Simulation summary

formula  symmetry  functional  remark  result
TmCu₄Ge₂  P4₂/mnm  r2SCAN  -  volume of the unit cell 207.1 Å³; number of formula units Z 2
TaMoSe₃Te  P3m1  PBE+D3(BJ)  -  unit cell volume 129.2 Å³; number of formula units Z 1
BaSrRuO₄  I4mm  MACE-MPA-0 (machine-learned potential)  -  unit cell volume 209.8 Å³; number of atoms in the cell 14; volume per atom 14.99 Å³
Sn2SbAs  R3m  r²SCAN+rVV10  -  unit cell volume (hexagonal axes) 313.6 Å³; number of atoms in the cell 12
TiFeCuIn  F-43m  PBEsol  not the ground state  conventional cell volume 228.6 Å³; number of formula units Z 4
Pt₂Cu₃Ni₃  Fmmm  BEEF-vdW  -  unit-cell volume 409.3 Å³; number of formula units Z 4; volume per atom 12.79 Å³
AuCu₃In₂  Amm2  r²SCAN+SOC  -  cell volume 189.8 Å³; number of formula units Z 2
rock-salt NbC  -  PBE  -  unit cell volume (Z = 4) 89.79 Å³; volume per atom 11.22 Å³
Sc₃AlN₄  Pm  CHGNet 0.3.0 (machine-learned potential)  doubtful  unit cell volume 101.1 Å³; number of formula units Z 1
Na₂MnF₆  Fm-3m  PBEsol  -  unit-cell volume 446.8 Å³; number of formula units Z 4; volume per atom 12.41 Å³
HfZr₂O  C2  r2SCAN  -  unit cell volume (16 atoms) 282.2 Å³
ScNbO4  P-4m2  SevenNet-0 (machine-learned potential)  -  conventional cell volume 64.43 Å³; number of formula units Z 1
Ti₅WNi₄  P4/mmm  PBEsol  -  conventional cell volume (Z = 1) 136.0 Å³
MgZn₂Te₃  P3m1  MACE-MPA-0+D3(BJ) (machine-learned potential)  -  volume of the conventional unit cell (12 atoms) 362.7 Å³
Nb3V2Cr  Cmmm  HSEsol  -  unit-cell volume (12 atoms) 178.4 Å³; volume per atom 14.87 Å³
GeHf₂O₆  C222  PBE  -  conventional cell volume 399.3 Å³; number of formula units Z 2
cubic RuTe₂  -  r²SCAN+rVV10  -  conventional cell volume (12 atoms) 264.2 Å³
In4NPAs2  R3m  PBE  -  unit-cell volume (hexagonal axes) 605.6 Å³; number of formula units Z 3
tapiolite FeTa₂O₆  -  r2SCAN  -  cell volume V 207.7 Å³; number of atoms in the cell 18
SiC  P3m1  GFN1-xTB (tight binding)  -  volume of the unit cell 70.92 Å³; number of formula units Z 3; volume per atom 11.82 Å³
SrAlSiH  P3m1  r²SCAN+rVV10  -  cell volume V 75.80 Å³; number of atoms in the cell 4
Mg₂ZnAs₂P₄  P-42m  LDA  -  unit cell volume (9 atoms) 189.2 Å³; volume per atom 21.02 Å³
WAl₁₂  Im-3  PBEsol  -  unit cell volume 428.6 Å³; number of formula units Z 2
MgZnO₂  Pmc2₁  PBEsol  -  volume of the conventional unit cell 94.62 Å³; number of formula units Z 2